Simulation summary

- CoCu2 in Fm-3m, no. 225: DFT (PBE) unit cell volume (Z = 4) 168.1 Å³